Simulation summary

Calculations on Ba<sub>2</sub>GaTaO<sub>6</sub> [Fm-3m] with r2SCAN meta-GGA yield an ε<sub>inf</sub> of 4.49, a lattice contribution to the permittivity ε<sub>latt</sub> of 23.8, a RI of 2.12, a refractive index anisotropy (Δn) of 0.000, a reflectance in the transparent region below the gap of 0.129 and an electronic dipole polarizability of 16.8 Å³ per formula unit.

Calculations on YBiV<sub>2</sub>O<sub>8</sub> [I-4m2] (T = 300 K) with r2SCAN meta-GGA yield a κ<sub>L</sub> along a of 3.0 W/(m K), a lattice contribution to the b-axis thermal conductivity of 3.0 W/(m K) and a κ<sub>L</sub>,c of 4.1 W/(m K).

With r²SCAN+rVV10 shifted to the HSE06 gap, we obtain for K2Li2USe4 [No. 12] a long-wavelength limit of the optical refractive index n<sub>∞</sub> of 2.13, an ε<sub>inf</sub> of 4.53, a refractive index at a wavelength of 589 nm of 2.23, a zero-frequency electronic birefringence Δn(0) of 0.155, a birefringence value (Δn) at λ = 589 nm of 0.235 and an optical absorption edge at 1 μm⁻¹ (direct transitions only) of 2.71 eV.

Calculations on CaCdOS [P6<sub>3</sub>mc] (+1.5% strain applied along the [0001] axis) with DFT (PBEsol) yield an electron band mass of 0.25 m_e.

With r²SCAN with HSE06 band edges, we obtain for an arsenic self-interstitial in CuAu-ordered Ga<sub>2</sub>AsP a charge-state transition level (0/-) referenced to the VBM of 0.95 eV and a charge-state transition level (0/-) under the CBM of 0.94 eV.

With HSE06 hybrid DFT, we obtain for lutetium digermanate [P-1] a computed minimum vertical gap between the valence and conduction bands of 5.42 eV and a computed E<sub>g</sub> (with SOC) of 5.30 eV.

With r²SCAN with the coupling to phonons, we obtain for ZrNbB<sub>3</sub> [Cmcm] a r2SCAN Sommerfeld coefficient of 2.00 mJ/(mol K²).

With r2SCAN meta-GGA, we obtain for Rh<sub>5</sub>CuAl<sub>4</sub> [P4/mmm] a reflectance at 450 nm of 51 %, a reflectance at 550 nm of 50 %, a reflectance at 633 nm of 54 % and a reflectance at 650 nm of 55 %.

Calculations on AuGaCr<sub>4</sub>S<sub>8</sub> [F-43m] with r²SCAN + SOC yield a magneto-crystalline anisotropy energy density K<sub>MCA</sub> of -0.051 MJ/m³ and a MCA energy of -0.020 meV per magnetic atom.

Calculations on C<sub>15</sub>H<sub>14</sub>O<sub>2</sub> [P-1] with r²SCAN+rVV10 yield a single-crystal elastic constant C24 of -1.1 GPa, a single-crystal elastic constant C25 of 0.1 GPa, a single-crystal elastic constant C26 of -0.1 GPa, a single-crystal elastic constant C34 of 2.7 GPa, a single-crystal elastic constant C35 of -3.1 GPa and a single-crystal elastic constant C36 of 0.2 GPa.

Calculations on CeIn<sub>2</sub> [Imma] with r2SCAN meta-GGA yield a volume magnetization μ<sub>0M</sub> of 0.21 T and a P(E<sub>F</sub>) of 8 %.

Calculations on Y4MnOSe6 [P63mc] with r²SCAN and PBEsol+U (remark: signs depend on the cell's orientation) yield a piezoelectric strain constant d15 of -16.3 pC/N, a piezoelectric strain constant d31 of -0.1 pC/N and a piezoelectric strain constant d33 of -1.1 pC/N.

With r2SCAN meta-GGA, we obtain for LaAgZn2 [Cmcm] an unscreened plasma energy of the conduction electrons of 3.82 eV, a minimum principal-axis bare plasma energy ħω_p,min of 3.42 eV, an energy of the lowest-lying plasmon of 11.79 eV, a quasi-static Q<sub>LSPR</sub> (−ε<sub>1</sub>/ε<sub>2</sub>) at 633 nm of 0.43, a solar absorptance at zero transmittance of 36 % and a fraction of daylight transmitted by a 10-nm-thick film of 26 %.

Calculations on Pd<sub>3</sub>AuSb [C2/c] with r2SCAN meta-GGA yield a Bader volume averaged over Pd sites of 16.0 Å3, a Bader volume averaged over Au sites of 18.0 Å3 and a Bader volume averaged over Sb sites of 17.7 Å3.

Calculations on hydrogen at an interstitial site in Bi<sub>2</sub>MgO<sub>5</sub> [Pbca] (at the chemical potentials of the host's decomposition phases) with r²SCAN with HSE06 band edges (remark: further charges may be stable) yield a formation energy E<sub>f</sub> of the defect with charge +1 for a Fermi level at the top of the valence band of -0.94 eV and a formation energy E<sub>f</sub> of the defect with charge -1 for a Fermi level at the top of the valence band of 2.52 eV.

Calculations on HgV<sub>4</sub>Te<sub>8</sub> [F-43m] with r²SCAN+rVV10 yield a computed VBM–CBM gap of 0.0 eV.